When tetragonal Nb-In compound Nb3In (space group No. 123) is calculated with DFT (r2SCAN), the E_hull is 25 meV atom⁻¹, the E_coh per atom is 5.48 eV/atom, the total density of states (TDOS) at E_F is 0.58 per eV per atom, the unenhanced Sommerfeld coefficient γ is 5.44 mJ/(mol K²) and the crystal density is 8.76 g/cc.